{"compound": "BaCo2GeAs", "space_group": "I4mm", "method": "r2SCAN", "shear modulus [GPa]": 37.4, "Young modulus [GPa]": 94.0, "Poisson's ratio (μ)": 0.26, "theoretical density [g/cm3]": 6.71, "hydrostatic bulk modulus [GPa]": 64.4, "universal anisotropy": 1.1}